DFT results

C10H10CoN4O4 (space group P21/c) | r2SCAN+rVV10 | net magnetisation M of the isolated layer: 3 μB per formula unit | monolayer thickness between outermost atomic centers: 6.72 Å | interlayer spacing in the crystal: 6.58 Å | shortest interlayer contact: 2.06 Å
MnZrSe4 (space group C2/m) | r2SCAN+rVV10 | net magnetisation M of the isolated layer: 3.02 μB per formula unit | monolayer thickness between outermost atomic centers: 3.12 Å | interlayer spacing in the crystal: 6.07 Å | shortest interlayer contact: 3.58 Å